Calculated properties

Boltzmann equation in r2SCAN+U run on Ca2Fe3Sb(PO4)6 (space group R3) (remark: without scattering by spins) finished: ratio of the lattice thermal conductivity in r2SCAN+U at 300 K in the best direction to that in the worst = 1.3, lattice thermal conductivity in r2SCAN+U at 300 K in the worst direction = 1.17 W/(m K), mean lattice thermal conductivity at 300 K by the Boltzmann equation in r2SCAN+U = 1.37 W/(m K)